First-principles data

Calculations on tetragonal Mg4HfPd5 (P4/mmm) with DFT (r2SCAN) yield an ωp of 5.70 eV, an rms Fermi velocity ⟨v_F²⟩^(1/2) of 6.61 ×10⁵ m/s, an interconnect figure of merit ρλ of 10.9 ×10⁻¹⁶ Ω m², a minimum plasma frequency of 5.56 eV, a plasma frequency along the direction where it is highest of 5.97 eV and a ρ0λ along the best axis of 10.5 ×10⁻¹⁶ Ω m².
Calculations on orthorhombic Mg5TiRh6 (Cmmm) with DFT (r2SCAN) yield an ωp of 5.44 eV, an rms Fermi velocity ⟨v_F²⟩^(1/2) of 6.36 ×10⁵ m/s, an interconnect figure of merit ρλ of 11.0 ×10⁻¹⁶ Ω m², a minimum plasma frequency of 5.23 eV, a plasma frequency along the direction where it is highest of 5.72 eV and a ρ0λ along the best axis of 10.1 ×10⁻¹⁶ Ω m².
Calculations on Au3Ga2Sn (Pmma) with DFT (r2SCAN) yield an ωp of 5.82 eV, an rms Fermi velocity ⟨v_F²⟩^(1/2) of 8.96 ×10⁵ m/s, an interconnect figure of merit ρλ of 13.8 ×10⁻¹⁶ Ω m², a minimum plasma frequency of 4.46 eV, a plasma frequency along the direction where it is highest of 6.97 eV and a ρ0λ along the best axis of 10.2 ×10⁻¹⁶ Ω m².
Calculations on rhombohedral Dy2Fe14Al3 (R-3m) with DFT (r2SCAN) yield an ωp of 2.90 eV, an rms Fermi velocity ⟨v_F²⟩^(1/2) of 2.26 ×10⁵ m/s, an interconnect figure of merit ρλ of 20.3 ×10⁻¹⁶ Ω m², a minimum plasma frequency of 2.85 eV, a plasma frequency along the direction where it is highest of 2.98 eV and a ρ0λ along the best axis of 20.1 ×10⁻¹⁶ Ω m².
With DFT (r2SCAN), we obtain for Ag4MgF7 (C2/m) an ωp of 1.33 eV, an rms Fermi velocity ⟨v_F²⟩^(1/2) of 1.62 ×10⁵ m/s, an interconnect figure of merit ρλ of 52.3 ×10⁻¹⁶ Ω m², a minimum plasma frequency of 0.19 eV, a plasma frequency along the direction where it is highest of 1.94 eV and a ρ0λ along the best axis of 28.4 ×10⁻¹⁶ Ω m².
With DFT (r2SCAN), we obtain for Y3PdPt8 (R3m) an ωp of 3.60 eV, an rms Fermi velocity ⟨v_F²⟩^(1/2) of 3.53 ×10⁵ m/s, an interconnect figure of merit ρλ of 14.9 ×10⁻¹⁶ Ω m², a minimum plasma frequency of 3.56 eV, a plasma frequency along the direction where it is highest of 3.69 eV and a ρ0λ along the best axis of 14.7 ×10⁻¹⁶ Ω m².
With DFT (r2SCAN), we obtain for CaSc3Au4 (R-3m) an ωp of 4.54 eV, an rms Fermi velocity ⟨v_F²⟩^(1/2) of 5.43 ×10⁵ m/s, an interconnect figure of merit ρλ of 13.9 ×10⁻¹⁶ Ω m², a minimum plasma frequency of 3.97 eV, a plasma frequency along the direction where it is highest of 4.81 eV and a ρ0λ along the best axis of 12.6 ×10⁻¹⁶ Ω m².
Calculations on hexagonal CaHf3N4 (P6_3/mmc) with DFT (r2SCAN) yield an ωp of 4.63 eV, an rms Fermi velocity ⟨v_F²⟩^(1/2) of 7.00 ×10⁵ m/s, an interconnect figure of merit ρλ of 16.8 ×10⁻¹⁶ Ω m², a minimum plasma frequency of 3.79 eV, a plasma frequency along the direction where it is highest of 4.99 eV and a ρ0λ along the best axis of 14.4 ×10⁻¹⁶ Ω m².
With DFT (r2SCAN), we obtain for LaPdGa4 (Cmcm) an ωp of 4.53 eV, an rms Fermi velocity ⟨v_F²⟩^(1/2) of 7.08 ×10⁵ m/s, an interconnect figure of merit ρλ of 18.2 ×10⁻¹⁶ Ω m², a minimum plasma frequency of 3.69 eV, a plasma frequency along the direction where it is highest of 5.02 eV and a ρ0λ along the best axis of 15.4 ×10⁻¹⁶ Ω m².
Calculations on orthorhombic Ta2NbIr3 (Imma) with DFT (r2SCAN) yield an ωp of 3.84 eV, an rms Fermi velocity ⟨v_F²⟩^(1/2) of 3.68 ×10⁵ m/s, an interconnect figure of merit ρλ of 14.5 ×10⁻¹⁶ Ω m², a minimum plasma frequency of 2.97 eV, a plasma frequency along the direction where it is highest of 4.73 eV and a ρ0λ along the best axis of 9.20 ×10⁻¹⁶ Ω m².
With DFT (r2SCAN), we obtain for cubic YScIrAg (F-43m) an ωp of 4.80 eV, an rms Fermi velocity ⟨v_F²⟩^(1/2) of 5.56 ×10⁵ m/s and an interconnect figure of merit ρλ of 12.2 ×10⁻¹⁶ Ω m².
With DFT (r2SCAN), we obtain for tetragonal Ac2PuN4 (I4/mmm) an ωp of 1.68 eV, an rms Fermi velocity ⟨v_F²⟩^(1/2) of 2.67 ×10⁵ m/s, an interconnect figure of merit ρλ of 48.9 ×10⁻¹⁶ Ω m², a minimum plasma frequency of 0.61 eV, a plasma frequency along the direction where it is highest of 2.01 eV and a ρ0λ along the best axis of 34.2 ×10⁻¹⁶ Ω m².
Calculations on tetragonal Zn12Sn (I4/mmm) with DFT (r2SCAN) yield an ωp of 6.93 eV, an rms Fermi velocity ⟨v_F²⟩^(1/2) of 10.6 ×10⁵ m/s, an interconnect figure of merit ρλ of 11.4 ×10⁻¹⁶ Ω m², a minimum plasma frequency of 6.73 eV, a plasma frequency along the direction where it is highest of 7.33 eV and a ρ0λ along the best axis of 10.8 ×10⁻¹⁶ Ω m².
With r²SCAN+rVV10, we obtain for rhombohedral Y8Ge3SbTe4 (R-3m) an ωp of 2.71 eV, an rms Fermi velocity ⟨v_F²⟩^(1/2) of 6.95 ×10⁵ m/s, an interconnect figure of merit ρλ of 46.6 ×10⁻¹⁶ Ω m², a minimum plasma frequency of 2.61 eV, a plasma frequency along the direction where it is highest of 2.76 eV and a ρ0λ along the best axis of 45.4 ×10⁻¹⁶ Ω m².
Calculations on orthorhombic ScAu (Cmcm) with DFT (r2SCAN) yield an ωp of 3.66 eV, an rms Fermi velocity ⟨v_F²⟩^(1/2) of 3.46 ×10⁵ m/s, an interconnect figure of merit ρλ of 14.1 ×10⁻¹⁶ Ω m², a minimum plasma frequency of 2.98 eV, a plasma frequency along the direction where it is highest of 4.24 eV and a ρ0λ along the best axis of 12.5 ×10⁻¹⁶ Ω m².
With DFT (r2SCAN), we obtain for hexagonal Ag2Zn (P-62m) an ωp of 7.40 eV, an rms Fermi velocity ⟨v_F²⟩^(1/2) of 11.5 ×10⁵ m/s, an interconnect figure of merit ρλ of 11.0 ×10⁻¹⁶ Ω m², a minimum plasma frequency of 7.17 eV, a plasma frequency along the direction where it is highest of 7.51 eV and a ρ0λ along the best axis of 10.9 ×10⁻¹⁶ Ω m².
With DFT (r2SCAN), we obtain for orthorhombic TaRu3 (Pnma) an ωp of 3.90 eV, an rms Fermi velocity ⟨v_F²⟩^(1/2) of 3.50 ×10⁵ m/s, an interconnect figure of merit ρλ of 12.6 ×10⁻¹⁶ Ω m², a minimum plasma frequency of 3.12 eV, a plasma frequency along the direction where it is highest of 4.66 eV and a ρ0λ along the best axis of 9.50 ×10⁻¹⁶ Ω m².
With DFT (r2SCAN), we obtain for rhombohedral Y3Co8Al (R3m) an ωp of 2.62 eV, an rms Fermi velocity ⟨v_F²⟩^(1/2) of 1.96 ×10⁵ m/s, an interconnect figure of merit ρλ of 16.8 ×10⁻¹⁶ Ω m², a minimum plasma frequency of 2.57 eV, a plasma frequency along the direction where it is highest of 2.71 eV and a ρ0λ along the best axis of 16.3 ×10⁻¹⁶ Ω m².
With DFT (r2SCAN), we obtain for Ba5Pt2In (Immm) an ωp of 2.44 eV, an rms Fermi velocity ⟨v_F²⟩^(1/2) of 3.29 ×10⁵ m/s, an interconnect figure of merit ρλ of 28.8 ×10⁻¹⁶ Ω m², a minimum plasma frequency of 2.23 eV, a plasma frequency along the direction where it is highest of 2.78 eV and a ρ0λ along the best axis of 22.6 ×10⁻¹⁶ Ω m².
With DFT (r2SCAN), we obtain for tetragonal ZrIr3Al2 (P4/mmm) an ωp of 5.86 eV, an rms Fermi velocity ⟨v_F²⟩^(1/2) of 8.61 ×10⁵ m/s, an interconnect figure of merit ρλ of 13.3 ×10⁻¹⁶ Ω m², a minimum plasma frequency of 5.84 eV, a plasma frequency along the direction where it is highest of 5.90 eV and a ρ0λ along the best axis of 12.9 ×10⁻¹⁶ Ω m².
Calculations on tetragonal RuIr2Zn (P4/mmm) with DFT (r2SCAN) yield an ωp of 6.30 eV, an rms Fermi velocity ⟨v_F²⟩^(1/2) of 5.79 ×10⁵ m/s, an interconnect figure of merit ρλ of 7.54 ×10⁻¹⁶ Ω m², a minimum plasma frequency of 5.41 eV, a plasma frequency along the direction where it is highest of 6.70 eV and a ρ0λ along the best axis of 6.69 ×10⁻¹⁶ Ω m².
Calculations on Li2AgZnF8 (Cmmm) with DFT (r2SCAN) yield an ωp of 1.47 eV, an rms Fermi velocity ⟨v_F²⟩^(1/2) of 1.75 ×10⁵ m/s, an interconnect figure of merit ρλ of 43.1 ×10⁻¹⁶ Ω m², a minimum plasma frequency of 0.13 eV, a plasma frequency along the direction where it is highest of 2.54 eV and a ρ0λ along the best axis of 14.5 ×10⁻¹⁶ Ω m².
Calculations on tetragonal Sc2TiCo5B2 (P4/mbm) with DFT (r2SCAN) yield an ωp of 2.45 eV, an rms Fermi velocity ⟨v_F²⟩^(1/2) of 3.36 ×10⁵ m/s, an interconnect figure of merit ρλ of 30.7 ×10⁻¹⁶ Ω m², a minimum plasma frequency of 1.10 eV, a plasma frequency along the direction where it is highest of 3.95 eV and a ρ0λ along the best axis of 12.6 ×10⁻¹⁶ Ω m².
Calculations on C49 hafnium digermanide with DFT (r2SCAN) yield an ωp of 3.82 eV, an rms Fermi velocity ⟨v_F²⟩^(1/2) of 6.12 ×10⁵ m/s, an interconnect figure of merit ρλ of 22.8 ×10⁻¹⁶ Ω m², a minimum plasma frequency of 2.46 eV, a plasma frequency along the direction where it is highest of 4.43 eV and a ρ0λ along the best axis of 16.7 ×10⁻¹⁶ Ω m².